Simulation summary

Ag2CuPS4 (space group I-4) was studied in r2SCAN, where its density equals 4.57 g cm⁻³, its formation energy with respect to competing phases equals 7 meV/atom and its cohesive energy equals 3.40 eV atom⁻¹.
CoTcF6 (space group R-3) was studied in r2SCAN+U, where its effective mass of holes in the a–b plane equals 6.5 m0 and its effective hole mass along the crystallographic c axis equals 6.9 m0.
Within PBEsol, Ni5AgAu2In16 (space group I222) is found to have a theoretical electronic band gap of 0.0 eV.
CsK2Na3Cl6 (space group C2/m) was studied in r2SCAN+rVV10, where its ⟨V_Bader⟩(Cs) equals 35.6 Å³, its ⟨V_Bader⟩(K) equals 21.4 Å³, its ⟨V_Bader⟩(Na) equals 9.7 Å³ and its ⟨V_Bader⟩(Cl) equals 36.9 Å³.
La3Zn2Ge4 (space group C2/m) was studied in r2SCAN, where its number of electrons in occupied 4s states per Ge atom equals 1.4, its Ge 4s-band center vs. E_F (occupied states) equals -8.65 eV, its number of electrons in occupied 4p states per Ge atom equals 3.1 and its Ge 4p-band center vs. E_F (occupied states) equals -2.63 eV.
Within r2SCAN+U, Cu2NiF5 (space group Cmcm) (remark: metallic, and in good metals electrons carry most of the heat) is found to have a bulk modulus divided by modulus of rigidity of 3.89, a compressional wave velocity of 4.75 km/s, a transverse acoustic velocity of 2.08 km/s, a mean acoustic wave velocity of 2.35 km/s, a characteristic Debye temperature Θ of 299 K and a κ_L,min of 0.90 W/(m K).
YCuMnGe2 (space group I-4m2) was studied in r2SCAN, where its minimum optical phonon frequency ω_min at the Γ point (imaginary modes negative) equals 93.49 cm⁻¹.
Within r2SCAN+rVV10 with HSE06 band edges, F-43m TiNiSn(110) on Pm-3m BaSnO3(100), coincidence cell 3 is found to have a ΔE_v (TiNiSn relative to BaSnO3) of 2.70 eV and a ΔE_c (TiNiSn relative to BaSnO3) of 0.712 eV.
NbRh5Ga4 (space group P4/mmm) was studied in r2SCAN, where its distance between the nearest rhodium and gallium atoms equals 2.56 Å and its distance between the nearest niobium and rhodium atoms equals 2.83 Å.
Within HSE06, the (Sb_Ge + In_Ge) complex in diamond-cubic Ge (remark: shallow levels aren't counted) is found to have a lowest-energy charge state throughout the bandgap of 0 e.
Si_Al in Sr3TaAl2O9 (space group P-3m1) (1 of 6 replaced) was studied in PBEsol, where its ΔE_sub equals -1.2 eV.
Within r2SCAN+rVV10, CaSbF5(110) (space group Cmcm) is found to have a surface formation energy of 0.4 J m⁻².
BaSrTa2O7 (space group Immm) (at 300 K) was studied in r2SCAN, where its phonon thermal conductivity along the a axis equals 6.0 W/(m K), its phonon thermal conductivity along b equals 4.9 W/(m K) and its κ_L,c equals 1.9 W/(m K).
Cs2NaTlBi2 (space group Ibam) was studied in r2SCAN+rVV10, where its CBM effective mass equals 0.68 m0.
The (V_Si + Sb_Si) complex in zinc-blende Si0.5Ge0.5 (chemically ordered alloy) was studied in HSE06 (remark: Sb_Si–v_Si(-1) can rearrange into a lower defect; Sb_Si–v_Si(-2) can rearrange into a lower defect; Sb_Si–v_Si can rearrange into a lower defect), where its double acceptor level (-/2-) above E_v equals 0.77 eV and its double acceptor level (-/2-) below E_c equals 0.32 eV.
Within HSE06 + SOC, mobile holes (h⁺) in BiInTe2 (space group R3m) is found to have an absolute Seebeck coefficient S(T = 300 K) at doping level N = 1e+18 cm⁻³ of 15 μV/K, an absolute Seebeck coefficient S(T = 300 K) at doping level N = 1e+19 cm⁻³ of 33 μV/K, an absolute Seebeck coefficient S(T = 300 K) at doping level N = 1e+20 cm⁻³ of 69 μV/K and an absolute Seebeck coefficient S(T = 300 K) at doping level N = 1e+21 cm⁻³ of 31 μV/K.
Within r2SCAN, CsMgZn3P3 (space group Pmm2) is found to have a m_e* along b of 0.18 m0, an effective electron mass in the a direction of 0.21 m0 and a c-axis electron effective mass of 5.2 m0.
RbHfBr3 (space group P63/mmc) was studied in SevenNet-0 (machine-learned potential), where its Hill shear modulus equals 4.43 GPa, its isotropic Young's modulus in the Voigt–Reuss–Hill (VRH) scheme equals 12.11 GPa, its elastic stiffness constant C11 equals 16.73 GPa, its elastic stiffness constant C12 equals 10.58 GPa, its elastic stiffness constant C13 equals 12.83 GPa and its elastic stiffness constant C33 equals 47.25 GPa.
MgCoSn2V3(PO4)6 (space group P1) was studied in r2SCAN+U, where its energy above the convex hull equals 60 meV/atom, its density equals 3.66 g cm⁻³ and its energy of formation including the spin-orbit interaction equals -2.383 eV atom⁻¹.
P63/mmc VP(10-10) on P-421m AgYTe2(001) was studied in r2SCAN+rVV10 (remark: this method failed a lab check: work of separation), where its work of separation equals 0.88 J m⁻².
2H-CuAlO2 (space group P63/mmc) was studied in r2SCAN0, where its heat of formation equals -2.4 eV atom⁻¹.
CaBeSbH (space group P3m1) was studied in HSE06, where its elastic stiffness constant C33 equals 86.60 GPa, its elastic stiffness constant C44 equals 38.01 GPa, its Hill-averaged Poisson ratio equals 0.195, its longitudinal wave velocity of the polycrystalline aggregate equals 5.217 km/s, its transverse wave speed c_T in a polycrystalline solid equals 3.212 km/s and its Θ_D (elastic) equals 408.2 K.
Ca3MnN3(111) (space group Cmcm) (Ca-terminated, with Ca and N beneath, from the bulk band edges) was studied in r2SCAN, where its surface ionization potential (IP) equals 2.9 eV.
SmNbO4 (space group C2/c) was studied in r2SCAN, where its frequency ω of the strongest infrared-active mode equals 593 cm⁻¹, its intensity of the strongest IR band equals 1609 km/mol, its total integrated IR intensity equals 6514 km/mol and its highest polar longitudinal optical phonon frequency equals 839 cm⁻¹.